SrLa₂Pt₂ (P4/mbm, No. 127) by r2SCAN meta-GGA -> first-neighbor distance r(La–Pt) 3.16 Å, first-neighbor distance r(Sr–Pt) 3.18 Å
Li2TlCeBr6 (R3) by r²SCAN+U -> first-neighbor distance r(Li–Br) 2.69 Å, first-neighbor distance r(Ce–Br) 2.93 Å, first-neighbor distance r(Tl–Br) 3.22 Å
TlFe(AsO₄)₂ (I-4m2, No. 119) by r²SCAN+U -> first-neighbor distance r(As–O) 1.69 Å, first-neighbor distance r(Fe–O) 2.15 Å, first-neighbor distance r(Tl–O) 2.22 Å
Zr₂PdH₂ (I4/mmm, No. 139) by r2SCAN meta-GGA -> first-neighbor distance r(Zr–H) 2.09 Å, first-neighbor distance r(Zr–Pd) 2.89 Å
HfV₁₄W (Cmmm, No. 65) by r2SCAN meta-GGA -> shortest V–V bond length 2.52 Å, first-neighbor distance r(Hf–V) 2.65 Å, first-neighbor distance r(V–W) 2.65 Å
Tl2Zr2S5 (C2/c) by r²SCAN+rVV10 -> first-neighbor distance r(Zr–S) 2.42 Å, first-neighbor distance r(Tl–S) 3.03 Å
Tl₃MnO₆ (R-3, No. 148) by r2SCAN meta-GGA -> first-neighbor distance r(Mn–O) 1.92 Å, first-neighbor distance r(Tl–O) 2.22 Å
Co₂NiInN (P4/mmm, No. 123) by r2SCAN meta-GGA -> first-neighbor distance r(Co–N) 1.90 Å, first-neighbor distance r(Ni–N) 1.95 Å, first-neighbor distance r(Ni–In) 2.68 Å